Simulation summary

r²SCAN+rVV10 gives glassy Al0.72La0.28O1.5 (remark: a learned potential made the glass; this method failed its lab check; its conductivities tend to be low) an Allen–Feldman κ at 600 K of 1.17 W/mK.

r²SCAN+rVV10 gives amorphous As42Ge23Te35 (remark: a learned potential made the glass; this method failed its lab check; its conductivities tend to be low) an Allen–Feldman κ at 600 K of 0.147 W/mK.

r²SCAN+rVV10 predicts that amorphous Al76Mg24 oxide (remark: a learned potential made the glass; this method failed its lab check; its conductivities tend to be low) has an Allen–Feldman κ at 100 K of 0.590 W/mK, an Allen–Feldman κ at 150 K of 0.928 W/mK, an Allen–Feldman κ at 200 K of 1.18 W/mK, an Allen–Feldman κ at 250 K of 1.36 W/mK, an Allen–Feldman κ at 400 K of 1.66 W/mK and an Allen–Feldman κ at 500 K of 1.76 W/mK.

r²SCAN+rVV10 predicts that glassy Ge0.33Te0.61Se0.06 (remark: a learned potential made the glass; this method failed its lab check; its conductivities tend to be low) has an Allen–Feldman κ at 600 K of 0.135 W/mK.

r²SCAN+rVV10 predicts that glassy Al0.54Y0.24Si0.17B0.05O1.58 (remark: a learned potential made the glass; this method failed its lab check; its conductivities tend to be low) has an Allen–Feldman κ at 100 K of 0.445 W/mK, an Allen–Feldman κ at 150 K of 0.650 W/mK, an Allen–Feldman κ at 200 K of 0.799 W/mK, an Allen–Feldman κ at 250 K of 0.907 W/mK, an Allen–Feldman κ at 400 K of 1.09 W/mK and an Allen–Feldman κ at 500 K of 1.15 W/mK.

r²SCAN+rVV10 predicts that glassy Sn0.73Zr0.27O2 (remark: a learned potential made the glass; this method failed its lab check; its conductivities tend to be low) has an Allen–Feldman κ at 600 K of 0.970 W/mK.

r²SCAN+rVV10 predicts that glassy Ta0.8Hf0.13Si0.07O2.4 (remark: a learned potential made the glass; this method failed its lab check; its conductivities tend to be low) has an Allen–Feldman κ at 100 K of 0.361 W/mK, an Allen–Feldman κ at 150 K of 0.478 W/mK, an Allen–Feldman κ at 200 K of 0.561 W/mK, an Allen–Feldman κ at 250 K of 0.624 W/mK, an Allen–Feldman κ at 400 K of 0.733 W/mK and an Allen–Feldman κ at 500 K of 0.771 W/mK.

r²SCAN+rVV10 gives glassy silicon calcium oxynitride (Ca/(Si+Ca) = 0.05, N/(N+O) = 0.52) (remark: a learned potential made the glass; this method failed its lab check; its conductivities tend to be low) an Allen–Feldman κ at 100 K of 0.445 W/mK, an Allen–Feldman κ at 150 K of 0.696 W/mK, an Allen–Feldman κ at 200 K of 0.888 W/mK, an Allen–Feldman κ at 250 K of 1.03 W/mK, an Allen–Feldman κ at 400 K of 1.29 W/mK and an Allen–Feldman κ at 500 K of 1.39 W/mK.

r²SCAN+rVV10 predicts that glassy As0.26Te0.28Se0.46 (remark: a learned potential made the glass; this method failed its lab check; its conductivities tend to be low) has an Allen–Feldman κ at 600 K of 0.142 W/mK.

r²SCAN+rVV10 predicts that amorphous Al69Y31 oxide (remark: a learned potential made the glass; this method failed its lab check; its conductivities tend to be low) has an Allen–Feldman κ at 600 K of 1.30 W/mK.

r²SCAN+rVV10 gives glassy Lu0.5Ta0.5O2 (remark: a learned potential made the glass; this method failed its lab check; its conductivities tend to be low) an Allen–Feldman κ at 600 K of 0.781 W/mK.

r²SCAN+rVV10 predicts that HfAlLaTiOx glass (Hf:Al:La:Ti = 33:25:23:19) (remark: a learned potential made the glass; this method failed its lab check; its conductivities tend to be low) has an Allen–Feldman κ at 600 K of 0.952 W/mK.

r²SCAN+rVV10 predicts that glassy Al0.65La0.25Sr0.1O1.45 (remark: a learned potential made the glass; this method failed its lab check; its conductivities tend to be low) has an Allen–Feldman κ at 600 K of 1.00 W/mK.

r²SCAN+rVV10 predicts that glassy C7H3 (2.146 g/cm3) (remark: a learned potential made the glass; this method failed its lab check; its conductivities tend to be low) has an Allen–Feldman κ at 600 K of 1.97 W/mK.

r²SCAN+rVV10 predicts that amorphous Zr59Y21Ti20 oxide (remark: a learned potential made the glass; this method failed its lab check; its conductivities tend to be low) has an Allen–Feldman κ at 600 K of 1.21 W/mK.

r²SCAN+rVV10 predicts that glassy Hf0.6Zr0.28Si0.12O2 (remark: a learned potential made the glass; this method failed its lab check; its conductivities tend to be low) has an Allen–Feldman κ at 100 K of 0.401 W/mK, an Allen–Feldman κ at 150 K of 0.564 W/mK, an Allen–Feldman κ at 200 K of 0.688 W/mK, an Allen–Feldman κ at 250 K of 0.777 W/mK, an Allen–Feldman κ at 400 K of 0.921 W/mK and an Allen–Feldman κ at 500 K of 0.966 W/mK.